DFT results

At the r2SCAN+U+rVV10 level, Rb3Fe2Br2Cl7 (Cm, monoclinic) shows a net moment of 0.00 μB/formula unit.
According to r2SCAN+D4, AsTeS2 (P1, triclinic) has a net moment of 0.00 μB/formula unit.
At the r²SCAN level, the copper scandium oxide CuSc3O6 (P-31m, trigonal) shows a net moment of 0.00 μB/formula unit.
At the r²SCAN level, TiWPd6 (P4/mmm) shows a net moment of 0.00 μB/formula unit.
According to r²SCAN, AgFeOS (R3m) (remark: another spin order may be lower) has a net moment of 3.79 μB/formula unit.
At the r2SCAN+U level, the rubidium sodium chromium fluoride RbNa2CrF6 (P2_1/c, monoclinic) shows a net moment of 3.0 μB/formula unit.
According to r²SCAN, intermetallic PtGaAl (P4_2/mmc, tetragonal) has a net moment of 0.00 μB/formula unit.
At the r²SCAN level, L11 NiCu shows a net moment of 0.46 μB/formula unit.
At the r²SCAN level, the copper cobalt nickel oxide Cu2CoNi9O16 (P-4m2, tetragonal) (remark: another spin order may be lower) shows a net moment of 1.01 μB/formula unit.
According to r²SCAN, Fe3Pt4Ni5 (Pmmm) (remark: another spin order may be lower) has a net moment of 15.43 μB/formula unit.
At the r2SCAN+rVV10 level, SnGeF8 (C2/m, monoclinic) shows a net moment of 0.00 μB/formula unit.
According to r²SCAN, Ni5ZnGe3 (P63/mcm) has a net moment of 0.00 μB/formula unit.
At the r2SCAN+rVV10 level, PbSnTeSe (R3m, rhombohedral) shows a net moment of 0.00 μB/formula unit.
According to MS2, CrHfCN (R3m, rhombohedral) (remark: not the ground state) has a net moment of 2.62 μB/formula unit.
At the DFT-LDA level, the manganese cobalt copper antimonide Mn2CoCuSb2 (R3m, rhombohedral) shows a net moment of 8.00 μB/formula unit.
At the r2SCAN+U level, SrMn(SeO3)2 (P2_1/c, monoclinic) shows a net moment of 0.00 μB/formula unit.
At the HSE level, In7Sb3Te6 (F222, orthorhombic) shows a net moment of 0.00 μB/formula unit.
At the r²SCAN level, La2Rh3Ge5 (Ibam) shows a net moment of 0.00 μB/formula unit.
At the r²SCAN level, the palladium zinc boride Pd6Zn2B (Fm-3m, cubic) shows a net moment of 0.00 μB/formula unit.
According to PBEsol+SOC, the lithium chromium hydride Li3CrH6 (C2/m, monoclinic) (remark: another spin order may be lower) has a net moment of 3.0 μB/formula unit.
According to r2SCAN+U+rVV10, the manganese fluoride MnF5 (Pnma, orthorhombic) has a net moment of 2.00 μB/formula unit.
According to r²SCAN, NaLiYScSeS3 (R-3m, rhombohedral) has a net moment of 0.00 μB/formula unit.
At the r2SCAN+rVV10 level, the copper titanium iodide Cu3Ti3I14 (P1, triclinic) (remark: the magnetic order is undecided) shows a net moment of 1.0 μB/formula unit.
According to PBE+D3, iron orthosilicate (Pnma, orthorhombic) (remark: D3 may have made this false; in its own antiferromagnetic order) has a net moment of 0.00 μB/formula unit.
According to r2SCAN+rVV10, the cobalt chromium selenide CoCrSe4 (C2/m, monoclinic) has a net moment of 2.48 μB/formula unit.
At the GGA-PBEsol level, the chromium bismuth telluride CrBi4Te7 (C2/m, monoclinic) (remark: another spin order may be lower) shows a net moment of 3.99 μB/formula unit.
At the MVS level, intermetallic Ta2VPd9 (P4/mmm, tetragonal) (remark: other calculations of this phase find no net moment) shows a net moment of 3.20 μB/formula unit.
According to r²SCAN, the cesium sodium rhenium nitride Cs3NaRe2N6 (Cc, monoclinic) has a net moment of 0.00 μB/formula unit.
At the GGA-PBEsol level, InMnSn (P4/nmm) (remark: other calculations of this phase find no net moment) shows a net moment of 2.87 μB/formula unit.
According to r2SCAN+U, FeZrSbO6 (P312) has a net moment of 0.00 μB/formula unit.
According to r²SCAN, Ti6IrNbO16 (C2/m) has a net moment of 0.00 μB/formula unit.
At the r²SCAN level, BaScS2 (R-3m) shows a net moment of 0.00 μB/formula unit.